Simulation summary

[r2SCAN+rVV10] cubic ScRh₃(100) on a cubic PdAs₂(100) substrate: work of separation (WoS) = 3.24 J/m², d_min (film–substrate) = 2.37 Å, CPD = -0.10 eV
[HSE06] K₂BiSbS₂Te₂ in #11, 2 + 2 superlattice: electron effective mass m* = 0.20 m₀
[r2SCAN+rVV10] KBSe₄ in #15: average QTAIM atomic volume of K = 22.6 Å³, average QTAIM atomic volume of B = 6.3 Å³, average QTAIM atomic volume of Se = 33.1 Å³
[r²SCAN] moissanite-6H (carborundum), Si 2p, reference: silicon, in space group 227: core-level binding energy referenced to the VBM = 99.12 eV, core-electron binding energy shift (ΔCEBE) = 0.33 eV, ΔBE (initial-state contribution) = -0.49 eV, final-state relaxation component of ΔBE = 0.82 eV